Calculated properties

Compound	Symmetry	Functional	Result
PaCaBr₆	C2/m, no. 12	r²SCAN+rVV10	monolayer electron affinity 4.27 eV; M_tot (monolayer) 1 μB per formula unit; out-of-plane distance between a layer's outermost nuclei 3.88 Å; stacking period per layer in the parent crystal 5.86 Å; closest atomic contact between neighboring layers 3.92 Å
HfIn₂I₆	R3̄, no. 148	r²SCAN+rVV10	monolayer electron affinity 3.75 eV; out-of-plane distance between a layer's outermost nuclei 3.30 Å; single-layer strain on separation from the parent crystal -0.3 %; stacking period per layer in the parent crystal 6.43 Å; closest atomic contact between neighboring layers 4.03 Å